DFT results

compound  symmetry  functional  volume-normalized absorption cross section of a small nanosphere in water (400–700 nm) [μm²/μm³]  volume-normalized absorption cross section of a small nanosphere in water (700–1350 nm) [μm²/μm³]
tetragonal CoNdAsO  #129  r2SCAN  19  6.7